Simulation summary

| formula | space group | functional | remark | heat of formation [eV atom⁻¹] |
|---|---|---|---|---|
| K₂MgGeSe₄ | I4̄2m | r2SCAN+rVV10 | - | -1.1 |
| Mg₂VPt₅B₂ | P4/mbm | PBE | - | -0.5 |
| LaAlPAs | Cm | WC | doubtful: it includes the strain energy of another functional's geometry | -0.8 |
| V₈Pd | I4/mmm | MACE-MPA-0 (machine-learned potential) | - | -0.1 |
| NaCa₄F₁₀ | C2/m | r²SCAN | - | -3.8 |
| ThOS | P4/nmm | PBE | - | -3.0 |
| ScSi | Amm2 | r²SCAN | - | -0.7 |
| CsAgBiF₆ | P1 | r²SCAN | - | -2.2 |
| Ga₂AlAsSb₂ | Imm2 | AM05 | doubtful: it includes the strain energy of another functional's geometry | -0.2 |
| Ti₂VB₂ | P4/mbm | r²SCAN | - | -0.7 |
| C₁₇H₈Br₂F₄O₂ | P1̄ | r2SCAN+rVV10 | - | -0.3 |
| NiAg7Al8 | Pm-3m | PET-OMat-S (machine-learned potential) | - | 0.0 |
| CsLu₇Se₁₁ | Cmce | HSEsol | - | -2.1 |
| Sr₃MgIn | Cmcm | r²SCAN | - | -0.3 |
| NbMo₂In₉ | Fmmm | HSE06 | - | 0.2 |
| WV₂B₆ | P6/mmm | MS2 | doubtful: it includes the strain energy of another functional's geometry | -0.5 |